With DFT-r2SCAN, we obtain for SrCa3Ir (C2/m) a density of states at the Fermi level with spin-orbit coupling of 0.55 per eV per atom. Calculations on the (110) face of SrMg4 (I4/m) (slab thickness = 15.2 Å) with MACE-MPA-0 (machine-learned potential) yield a surface formation energy of 0.59 J/m2. With DFT-r2SCAN, we obtain for Y2Ag3Zn (Pmm2) an imaginary part of the interband dielectric function at 3 eV of 5.9 and an imaginary part of the interband dielectric function at 5 eV of 5.4. Calculations on Ga2SbS4 (I4/m) with DFT-HSE06 yield a max abs(m) in Sb atomic spheres of 0.37 Bohr magnetons. Calculations on Hf2ZrS4Te2 (P-3m1) with DFT (LDA) (remark: doubtful: it includes the strain energy of another functional's geometry) yield a heat of formation of -1.46 eV per atom. Calculations on 2H-NbS2 (under biaxial strain of +0.75% in the (0001) plane) with r2SCAN+D3(BJ) yield a mean density of states in a window of roughly ±0.2 eV centred on EF of 0.915 states/eV per atom, an E_strain of 1.551 meV atom⁻¹ and an average of the two in-plane principal stresses (tension taken as positive) of 1.842 GPa. With r2SCAN+D3(BJ), we obtain for S (P2_1/c) (under biaxial strain of -1% in the (010) plane) a longest S bond length in the first coordination shell of 2.197 Å. With DFT-HSE06, we obtain for substitutional B on the Ge site at the GeO2/Ge(001) interface (1.55×10¹⁴ cm⁻²) (remark: energies inside the insulator are largely the cost of charging the slab; a lone dopant may differ; an idealized interface; this method failed its lab check) an energy of the substitutional solute deep inside the Ge region, relative to the primary interface site of 2.44 eV and a relative energy of the impurity substituting for Ge at the interface, referenced to the main interface site of 0.00 eV. With r2SCAN+rVV10, we obtain for Ba2In3Bi5 (Ibam) an In–Bi nearest-neighbor distance of 2.91 Å and a Ba–Bi nearest-neighbor distance of 3.73 Å. With vdW-DF3-opt2, we obtain for CoPt3 (Pm-3m) a bulk modulus B of 240 GPa. With optB88-vdW, we obtain for TiRu2AgAl2 (Cmmm) (keeping the TiRu2RhAl2 lattice) a theoretical energy band gap of 0.00 eV. With r2SCAN+rVV10, we obtain for monoclinic Ni3Sn4(100) on a rhombohedral CaSnF6(01-12) substrate a shortest interatomic distance across the interface of 1.99 Å. With DFT-r2SCAN, we obtain for Sr4Ru4O11 (P1) a d ln μ/d ln V of the magnetic moment μ of -0.02 and a bulk modulus B of 150 GPa. With PBE0, we obtain for a pair made of a W dopant on an In site and a vacant In site (WIn–VIn) in bixbyite In2O3 an E_bind (W_In³⁺ + Va_In³⁻ → (W_In–Va_In)⁰, energy released on pairing) of 3.89 eV. With DFT-r2SCAN, we obtain for MgB4 (Pnma) a static dielectric constant κ of 22.0. With DFT-r2SCAN, we obtain for Fe4PdPt3 (Pmmm) an elastic tensor component C44 of 139 GPa, an elastic tensor component C55 of 102 GPa and an elastic tensor component C66 of 102 GPa.